Computed values

Compound; Symmetry; Theory; Distance to the next valence band [eV]
C8H6ClF3N2O4; P-1; r²SCAN+rVV10; 0.19
RbAuTe; Pmma; r²SCAN+rVV10; 0.30
Cs2La2CeO6; C2/m; DFT-r2SCAN; 0.00
BaGa2O4 (barium gallate); P6322; DFT-r2SCAN; 0.00
Au2B2SeS3; C2; DFT-r2SCAN; 0.41
C2H2KN9; P21/c; r²SCAN+rVV10; 0.00
Y9InSi3S21; R3; DFT-r2SCAN; 0.00
Na2ScInO4; P2/m; DFT-r2SCAN; 0.12
Ta2Mo2O11; R-3m; r²SCAN+rVV10; 0.01
SrPb3S4; Cmmm; r²SCAN+rVV10; 1.49
Rb2PO3F (rubidium monofluorophosphate); Pnma; DFT-r2SCAN; 0.00
Péligot's salt (potassium chlorochromate); -; DFT-r2SCAN; 0.00
RbNdP4O12; P21/c; DFT-r2SCAN; 0.00
Mg3ZnSe4; P-43m; r²SCAN+rVV10; 0.00
C10H9N3O4; P-1; r²SCAN+rVV10; 0.00
NaCaP3O9; P-1; DFT-r2SCAN; 0.01
Sr4Hf3O10; Cmce; DFT-r2SCAN; 0.00
Cs2Li2HfPo4; C222; r²SCAN+rVV10; 0.76
half-Heusler VCoGe; -; DFT-r2SCAN; 0.00
C2H7NO2S; P21/c; r²SCAN+rVV10; 0.00
K4SiSe4; P42/nmc; r²SCAN+rVV10; 0.00
melilite-type Y2Be2SiO7; -; DFT-r2SCAN; 0.00
Na2AsS3; C2/m; DFT-r2SCAN; 0.11
Ca2MgSi2O7 (dicalcium magnesium disilicate); P21/c; DFT-r2SCAN; 0.00
NaBi2ScO6; R3; DFT-r2SCAN; 1.21
Pb3(PO4)2 (lead(II) phosphate); C2/c; DFT-r2SCAN; 0.14
Rb7NaZn2O6; P-1; DFT-r2SCAN; 0.00
Cs3Na3MgBr8; R-3m; r²SCAN+rVV10; 0.00
Cs2Rb4Zn2O5; C2/m; DFT-r2SCAN; 0.02
BaHgPdF6; C2; DFT-r2SCAN; 0.20
LaMg3Sb3; R-3; r²SCAN+rVV10; 0.11
TiBrCl3; Pmn21; r²SCAN+rVV10; 0.16